DFT results

Ag3VSe4 (Pmn21) | r2SCAN+rVV10 | electron effective mass along the c axis 1.5 m_0 | me* along b 2.8 m_0 | electron m* (∥ a) 3.5 m_0
Mo2W5 (R-3m) | DFT (PBEsol) | bulk modulus B0 312 GPa
BaAu2Si (P63/mmc) | DFT (r2SCAN) | mean density of states in a window of roughly ±0.2 eV centred on EF 0.398 states/eV per atom | Voigt–Reuss–Hill shear modulus 23.11 GPa | Young's modulus (Voigt–Reuss–Hill average) 62.09 GPa | elastic constant C11 104.2 GPa | elastic constant C12 53.34 GPa | elastic constant C13 47.33 GPa
Y4AgAl12 (Im-3m) | DFT (r2SCAN) | unscreened plasma energy of the conduction electrons 3.58 eV | energy of the lowest plasmon mode 14.55 eV | plasmonic quality factor −ε1/ε2 at 633 nm 0.08 | solar energy absorption of an opaque layer 36 % | fraction of daylight transmitted by a 10-nm-thick film 16 % | mean imaginary part of the interband dielectric function from 800 to 2500 nm 44
ordered Si0.5Ge0.5 (R-3m), under biaxial strain of -1.5% in the (0001) plane | GFN1-xTB (tight binding) | average volume per atom 22.6 Å^3/atom
Y2Pd4GaGe3 (P-4m2) | DFT (r2SCAN) | formation energy -0.84 eV atom⁻¹
LaMnGa3 (I-4m2) | DFT (r2SCAN) | Mn quadrupolar coupling constant CQ (absolute value) 33.0 MHz | highest Mn NQR frequency 9.91 MHz
MgIrCu2 (P4/mmm) | DFT-LDA | formation energy -0.10 eV atom⁻¹